Calculated properties

Crystal & Symmetry & Method & Result \\
\hline
CuAsS2 & P-4m2 & GGA-PBEsol & cell volume 75.27 Å³; number of atoms in the cell 4 \\
tetragonal Sr$_2$ZrSnO$_6$ & I4/m & MACE-MPA-0+D3(BJ) (machine-learned potential) & unit cell volume 275.4 Å³; number of formula units Z 2 \\
tetragonal SrTiO3 & I4/mcm & PET-OMat-S (machine-learned potential) & unit cell volume 244.7 Å³; number of formula units Z 4 \\
cubic sodium molybdate (Na$_2$MoO$_4$) & Fd$\bar{3}$m & r²SCAN+U+rVV10 & cell volume (56 atoms) 733.6 Å³; volume per atom 13.10 Å³ \\
trigonal hafnium zirconium tin oxide (HfZrSnO6) & P3m1, trigonal & MACE-MPA-0 (machine-learned potential) & volume of the conventional unit cell (Z = 1) 100.4 Å³; volume per atom 11.16 Å³ \\
cubic VCo & Pm$\bar{3}$m & r²SCAN & volume of the conventional unit cell 24.10 Å³; number of formula units Z 1 \\
hexagonal CuSb & P6$_3$/mmc & r²SCAN & volume of the conventional unit cell (Z = 2) 77.24 Å³ \\
orthorhombic Sr$_2$Pd$_2$Cd & Immm & r²SCAN+rVV10 & unit cell volume 249.6 Å³; number of atoms in the cell 10 \\
monoclinic Mg$_2$ZnO$_3$ & C2/m & GGA-PBEsol & unit cell volume (24 atoms) 227.2 Å³ \\
LaRuFeSi2 & I-4m2 & r²SCAN & volume of the unit cell 170.9 Å³; number of atoms in the cell 10 \\
NaCu3F6 & Cmmm & r²SCAN & volume of the unit cell (Z = 2) 245.2 Å³; volume per atom 12.26 Å³ \\
hexagonal Y$_3$Ni$_2$AuIn$_3$ & P$\bar{6}$2m & GGA-PBEsol & unit cell volume 184.5 Å³; number of formula units Z 1 \\
rhombohedral Cd$_8$S$_3$Se$_5$ & R3m & GGA-PBEsol & conventional cell volume (hexagonal axes) 1286 Å³; number of formula units Z 3 \\
rhombohedral Sr$_3$Lu$_4$O$_9$ & R3 & r²SCAN & unit-cell volume (hexagonal axes) 741.5 Å³; number of formula units Z 3 \\
monoclinic Rb$_2$NaUTe$_4$ & P2/m & r²SCAN+rVV10 & unit cell volume 301.8 Å³; number of atoms in the cell 8 \\
monoclinic Ba$_8$PdAu$_2$In & P2/m & r²SCAN & unit cell volume 606.5 Å³; number of formula units Z 1; volume per atom 50.54 Å³ \\
trigonal Al$_3$As$_2$Sb & P3m1 & PBEsol+D3 & unit-cell volume 149.9 Å³; number of atoms in the cell 6 \\
monoclinic Cu$_3$AgZn$_2$ & C2/m & r²SCAN & volume of the unit cell (24 atoms) 316.3 Å³; volume per atom 13.18 Å³ \\
monoclinic AgInGa$_2$ & C2/m & AM05 & volume of the conventional unit cell (8 atoms) 154.0 Å³ \\
trigonal Ta$_4$Mo$_2$C$_3$ & P3m1 & HISS+SOC & unit-cell volume (9 atoms) 117.8 Å³; volume per atom 13.09 Å³ \\
cubic W$_5$Mo$_3$ & Im$\bar{3}$m & GGA-PBEsol & volume of the conventional unit cell (16 atoms) 248.9 Å³ \\
rhombohedral YSc$_2$In$_2$N$_5$ & R3m & PET-MAD-S 1.6 (machine-learned potential) & conventional cell volume (hexagonal axes, Z = 3) 373.1 Å³ \\
rhombohedral Ca$_2$CuO$_2$I & R$\bar{3}$m & GGA-PBEsol & conventional cell volume (hexagonal axes, 18 atoms) 362.4 Å³ \\
trigonal NaSc27Sb6N24 & P31m, trigonal & GGA-PBEsol & cell volume V (Z = 1) 803.9 Å³ \\
Cs2InCl5 & I4mm & r²SCAN+D4 & unit-cell volume (16 atoms) 573.1 Å³ \\
tetragonal Na$_4$SrSe$_2$F$_2$ & P4/mmm & PET-MAD-S 1.6+D3(BJ) (machine-learned potential) & cell volume 234.9 Å³; number of formula units Z 1; volume per atom 26.10 Å³ \\
Cr4Fe5 & I4/mmm & GGA-PBEsol & cell volume V (18 atoms) 196.5 Å³; volume per atom 10.92 Å³ \\
monoclinic ZrTiS$_4$ & P2/m & optB88-vdW & unit cell volume 128.1 Å³; number of atoms in the cell 6 \\
LiScSi$_2$O$_6$ clinopyroxene & P2$_1$/c & r²SCAN & conventional cell volume 440.4 Å³; number of formula units Z 4 \\
hexagonal W$_2$Si$_3$As$_3$SeS$_3$ & P$\bar{6}$ & r²SCAN+rVV10 & cell volume (Z = 2) 516.7 Å³ \\
orthorhombic Sn$_3$MgO$_4$ & Amm2 & PET-MAD-S 1.6+D3(BJ) (machine-learned potential) & unit-cell volume (16 atoms) 279.7 Å³; volume per atom 17.48 Å³ \\
trigonal K$_3$SrMg$_2$Cl$_9$ & P$\bar{3}$m1 & r²SCAN+rVV10 & unit cell volume (15 atoms) 412.5 Å³; volume per atom 27.50 Å³ \\